Calculated properties

With PBE+D3, we obtain for rock-salt strontium sulfide (remark: doubtful) a unit-cell volume (8 atoms) of 221.9 Å³. With PET-OMat-S (machine-learned potential), we obtain for BiAlTe₃ (space group P2₁/m) a unit-cell volume of 393.9 Å³ and a number of formula units Z of 2. With PBEsol, we obtain for BaTaBiO₆ (space group P312) a unit-cell volume (9 atoms) of 147.9 Å³. With PET-OMat-S (machine-learned potential), we obtain for HfTaSi₈C₁₀ (space group Cm) a unit-cell volume (40 atoms) of 454.4 Å³ and a volume per atom of 11.36 Å³. Calculations on La₂SbTe (space group P4/mmm) with LDA yield a unit-cell volume of 130.4 Å³ and a number of atoms in the cell of 4. With SevenNet-0 (machine-learned potential), we obtain for SrAuSi2 (space group Cmcm) a unit-cell volume (16 atoms) of 344.0 Å³ and a volume per atom of 21.50 Å³. With r2SCAN, we obtain for Rh₂BeAl₂ (space group P4/nmm) a unit-cell volume (Z = 2) of 126.7 Å³ and a volume per atom of 12.67 Å³. Calculations on ordered PbCd₃Se₂Te₁.₅S₀.₅ (space group Fmm2) with PBEsol yield a unit-cell volume (64 atoms) of 2066 Å³ and a volume per atom of 32.29 Å³. Calculations on SiH₂IF (space group Cmc2₁) with r²SCAN+D4 yield a unit-cell volume of 432.2 Å³ and a number of atoms in the cell of 20. Calculations on zinc telluride (space group F4̄3m) with PBEsol+U yield a unit-cell volume of 219.0 Å³ and a number of atoms in the cell of 8. Calculations on HfZrN2 (space group P4/mmm) with PET-OMAD-S (machine-learned potential) yield a unit-cell volume of 46.26 Å³, a number of formula units Z of 1 and a volume per atom of 11.57 Å³. Calculations on K₃RbBeAs₂ (space group R3m) with r2SCAN yield a unit-cell volume (hexagonal axes, 21 atoms) of 743.1 Å³ and a volume per atom of 35.39 Å³. With r2SCAN, we obtain for BaGaAlSe₄ (space group P4/nbm) a unit-cell volume (Z = 2) of 410.4 Å³ and a volume per atom of 29.31 Å³. With r2SCAN, we obtain for anti-K2NiF4-type Ca₄Bi₂O a unit-cell volume of 370.2 Å³ and a number of atoms in the cell of 14. Calculations on CaSc₂Se₄ (space group P2/m) with r²SCAN+rVV10 yield a unit-cell volume of 175.4 Å³, a number of formula units Z of 1 and a volume per atom of 25.06 Å³. With LDA, we obtain for marcasite-type ruthenium diantimonide (space group Pnnm) a unit-cell volume of 123.7 Å³, a number of formula units Z of 2 and a volume per atom of 20.62 Å³. Calculations on RbMnBi (space group P4/nmm) with PBEsol (remark: not the ground state) yield a unit-cell volume of 196.1 Å³, a number of formula units Z of 2 and a volume per atom of 32.68 Å³. With PBEsol, we obtain for Mg3Y3Ir2Au (space group P-62m) a unit-cell volume of 185.1 Å³ and a number of atoms in the cell of 9. With SevenNet-0 (machine-learned potential), we obtain for Sr₂HfPbO₆ (space group Amm2) a unit-cell volume (20 atoms) of 300.2 Å³. Calculations on NaSi₃BO₈ (space group P2₁) with r²SCAN+rVV10 yield a unit-cell volume (26 atoms) of 306.3 Å³. With PBEsol, we obtain for Ta₂NbN₃ (space group P6̄2c) a unit-cell volume of 134.8 Å³ and a number of formula units Z of 2. Calculations on Rb₂NaCuCl₄ (space group Fddd) with PBE yield a unit-cell volume of 2015 Å³ and a number of atoms in the cell of 64. Calculations on zinc tetracyanonickelate (space group P4₂/mcm) with HSEsol yield a unit-cell volume (Z = 2) of 355.2 Å³ and a volume per atom of 17.76 Å³. Calculations on In2AsSb (space group Cm) with PET-OMat-S (machine-learned potential) yield a unit-cell volume (8 atoms) of 211.1 Å³ and a volume per atom of 26.38 Å³.